DFT results

| Formula | Symmetry | Theory | Net magnetic moment [μB per formula unit] |
|---|---|---|---|
| CdSbP | I212121 | HSE06+D3 | 0.00 |